DFT results

CuRhMg4La2 [Amm2]
functional: DFT (r2SCAN)
ε_2 at 3 eV excluding the intraband (Drude) term: 9.6
ε_2 at 5 eV excluding the intraband (Drude) term: 5.1

RhPd2In3 [P4/mmm]
functional: DFT (r2SCAN)
ε_2 at 0.5 eV excluding the intraband (Drude) term: 59
ε_2 at 0.75 eV excluding the intraband (Drude) term: 39
ε_2 at 1 eV excluding the intraband (Drude) term: 18
ε_2 at 1.25 eV excluding the intraband (Drude) term: 8.9
ε_2 at 1.5 eV excluding the intraband (Drude) term: 6.7
ε_2 at 2 eV excluding the intraband (Drude) term: 7.3

Cu6SrSb2 [P4/mmm]
functional: DFT (r2SCAN)
ε_2 at 0.5 eV excluding the intraband (Drude) term: 27
ε_2 at 0.75 eV excluding the intraband (Drude) term: 33
ε_2 at 1 eV excluding the intraband (Drude) term: 30
ε_2 at 1.25 eV excluding the intraband (Drude) term: 17
ε_2 at 1.5 eV excluding the intraband (Drude) term: 18
ε_2 at 2 eV excluding the intraband (Drude) term: 11

Ga3Hf5B [P63/mcm]
functional: DFT (r2SCAN)
ε_2 at 3 eV excluding the intraband (Drude) term: 11
ε_2 at 5 eV excluding the intraband (Drude) term: 9.8

Zr4IrCu [P4/mmm]
functional: DFT (r2SCAN)
ε_2 at 3 eV excluding the intraband (Drude) term: 14
ε_2 at 5 eV excluding the intraband (Drude) term: 12

Nb3Rh4Zn [Pmma]
functional: DFT (r2SCAN)
ε_2 at 0.5 eV excluding the intraband (Drude) term: 120
ε_2 at 0.75 eV excluding the intraband (Drude) term: 83
ε_2 at 1 eV excluding the intraband (Drude) term: 60
ε_2 at 1.25 eV excluding the intraband (Drude) term: 49
ε_2 at 1.5 eV excluding the intraband (Drude) term: 35
ε_2 at 2 eV excluding the intraband (Drude) term: 31

ScIrAl [Pnma]
functional: DFT (r2SCAN)
ε_2 at 3 eV excluding the intraband (Drude) term: 14
ε_2 at 5 eV excluding the intraband (Drude) term: 9.7

NbB3 [C2/c]
functional: DFT (r2SCAN)
ε_2 at 3 eV excluding the intraband (Drude) term: 13
ε_2 at 5 eV excluding the intraband (Drude) term: 9.9

MoZrGe [Pnma]
functional: DFT (r2SCAN)
ε_2 at 3 eV excluding the intraband (Drude) term: 20
ε_2 at 5 eV excluding the intraband (Drude) term: 9.9

IrSc2CoO8 [Cmmm]
functional: r2SCAN+U
ε_2 at 3 eV excluding the intraband (Drude) term: 4.4
ε_2 at 5 eV excluding the intraband (Drude) term: 2.0

AuMo4V5 [P4/mmm]
functional: DFT (r2SCAN)
ε_2 at 0.5 eV excluding the intraband (Drude) term: 106
ε_2 at 0.75 eV excluding the intraband (Drude) term: 79
ε_2 at 1 eV excluding the intraband (Drude) term: 70
ε_2 at 1.25 eV excluding the intraband (Drude) term: 53
ε_2 at 1.5 eV excluding the intraband (Drude) term: 37
ε_2 at 2 eV excluding the intraband (Drude) term: 28

BiIn2IrLa [P4/mmm]
functional: r2SCAN+rVV10
ε_2 at 0.5 eV excluding the intraband (Drude) term: 27
ε_2 at 0.75 eV excluding the intraband (Drude) term: 16
ε_2 at 1 eV excluding the intraband (Drude) term: 13
ε_2 at 1.25 eV excluding the intraband (Drude) term: 15
ε_2 at 1.5 eV excluding the intraband (Drude) term: 13
ε_2 at 2 eV excluding the intraband (Drude) term: 23

In3PdRh2 [P-3m1]
functional: DFT (r2SCAN)
ε_2 at 3 eV excluding the intraband (Drude) term: 9.7
ε_2 at 5 eV excluding the intraband (Drude) term: 9.9

AuCu6Pt5 [Cmmm]
functional: DFT (r2SCAN)
ε_2 at 3 eV excluding the intraband (Drude) term: 12
ε_2 at 5 eV excluding the intraband (Drude) term: 5.2

SrCuGa2 [Cmcm]
functional: DFT (r2SCAN)
ε_2 at 0.5 eV excluding the intraband (Drude) term: 44
ε_2 at 0.75 eV excluding the intraband (Drude) term: 26
ε_2 at 1 eV excluding the intraband (Drude) term: 18
ε_2 at 1.25 eV excluding the intraband (Drude) term: 17
ε_2 at 1.5 eV excluding the intraband (Drude) term: 17
ε_2 at 2 eV excluding the intraband (Drude) term: 13

In2Pt3Mg2 [R-3m]
functional: DFT (r2SCAN)
ε_2 at 0.5 eV excluding the intraband (Drude) term: 37
ε_2 at 0.75 eV excluding the intraband (Drude) term: 31
ε_2 at 1 eV excluding the intraband (Drude) term: 25
ε_2 at 1.25 eV excluding the intraband (Drude) term: 35
ε_2 at 1.5 eV excluding the intraband (Drude) term: 29
ε_2 at 2 eV excluding the intraband (Drude) term: 16